| Crystal | Space group | Theory | Result |
|---|---|---|---|
| Zn2Sn2AsSb3 | C2 | DFT (PBEsol) | unit cell volume 471.7 Å³; number of formula units Z 2; volume per atom 29.48 Å³ |
| Ni2SnRe2TeO14 | P3, #143 | r²SCAN+U+rVV10 | unit cell volume (20 atoms) 265.6 Å³ |
| La2OTeS | Ima2, #46 | SCAN+rVV10 | unit cell volume 506.5 Å³; number of atoms in the cell 20 |
| MgPb2HgSe4 | I-42m, #121 | r2SCAN meta-GGA | unit cell volume 536.1 Å³; number of atoms in the cell 16 |
| Mg6Pd3Sn | P-3m1, #164 | r2SCAN meta-GGA | unit cell volume (10 atoms) 199.8 Å³ |
| Zr2IrAu | Pmc21, #26 | HSE06 hybrid DFT | unit cell volume 154.0 Å³; number of atoms in the cell 8 |
| CaLa6Zr6F44 | R3, #146 | PBE0 | unit cell volume (hexagonal axes, Z = 3) 3393 Å³ |
| Sn4O5 | I4/m, #87 | PET-OMAD-S (machine-learned potential) | unit cell volume 285.8 Å³; number of formula units Z 2; volume per atom 15.88 Å³ |
| TiWAl | P-6m2, #187 | MACE-MPA-0 (machine-learned potential) | unit cell volume (3 atoms) 47.31 Å³ |
| YScN2 | P4/mmm, #123 | PBE+D2 | unit cell volume 52.11 Å³; number of atoms in the cell 4 |
| FeVO4 | F222 | PET-OMat-S (machine-learned potential) | unit cell volume (24 atoms) 278.1 Å³ |
| InAlPAs | P3m1, #156 | DFT (PBEsol) | unit cell volume 96.23 Å³; number of formula units Z 1; volume per atom 24.06 Å³ |
| ZnPo | Fm-3m | PBEsol+SOC | unit cell volume 203.9 Å³; number of atoms in the cell 8 |
| ordered Mg0.2Zn0.8S | I-4, #82 | DFT (PBEsol) | unit cell volume 397.0 Å³; number of atoms in the cell 20; volume per atom 19.85 Å³ |
| AlGa2N3 | Imm2, #44 | TM | unit cell volume (Z = 2) 133.2 Å³; volume per atom 11.10 Å³ |
| TlBaVO4 | Pnma, #62 | r2SCAN meta-GGA | unit cell volume 488.6 Å³; number of formula units Z 4 |
| SrCr10O15 | Cmce, #64 | r²SCAN+U | unit cell volume 1090 Å³; number of formula units Z 4 |
| Gd(OH)2Cl | P21/m, #11 | r²SCAN+rVV10 | unit cell volume (Z = 2) 141.6 Å³ |
| B20 FeSi | - | r2SCAN meta-GGA | unit cell volume (Z = 4) 86.54 Å³ |
| TaMoWAl | I4/mmm, #139 | DFT (PBEsol) | unit cell volume 255.4 Å³; number of atoms in the cell 16 |
| Sc2Ge2S5 | P-3m1, #164 | DFT-LDA | unit cell volume 175.6 Å³; number of atoms in the cell 9 |
| Ta4Mo | R-3m, #166 | MACE-MPA-0 (machine-learned potential) | unit cell volume (hexagonal axes) 264.6 Å³; number of atoms in the cell 15; volume per atom 17.64 Å³ |
| rock-salt AgCl | Fm-3m, #225 | vdW-DF-C09 | unit cell volume 163.8 Å³; number of formula units Z 4 |
| RbAl3GeSb2 | C2/c, #15 | HSE06 hybrid DFT | unit cell volume 3208 Å³; number of atoms in the cell 112 |